crystal & space group & case & theory & result \\
\hline
Co2GeO4 & R-3m & (01-12) surface, ending in Co2O4 over Ge, from the bulk band edges & r2SCAN+U & valence band maximum below the vacuum level 5.96 eV \\
Fe1 Lu1 Rb1 S3 & P21/m & - & r2SCAN+rVV10 & electron DOS effective mass 12 m_e; N_c at room temperature 1.1e+21 cm^-3; energy offset of the next same-spin conduction band 0.10 eV; hole effective mass m_p* 10 m_e; valence-band density-of-states effective mass 5.7 m_e; N_v at room temperature 3.4e+20 cm^-3 \\
Br6 Cs2 Sn1 Sr1 & P4/mmm & - & r2SCAN+rVV10 & principal EFG component V_zz at the Cs site 0.029 ×10²¹ V/m²; Cs-site field-gradient asymmetry parameter 0.00; magnitude of C_Q(Cs) 0.0024 MHz; position of the highest-frequency peak in the cesium NQR spectrum 0.0005 MHz; principal EFG component V_zz at the Sr site 1.90 ×10²¹ V/m²; Sr-site field-gradient asymmetry parameter 0.00 \\
Cu1 Y1 Zr1 & Cmcm & - & DFT-r2SCAN & Cu–Cu nearest-neighbor distance 2.66 Å; nearest-neighbour Y–Cu distance 2.93 Å; nearest-neighbour Zr–Cu distance 2.98 Å \\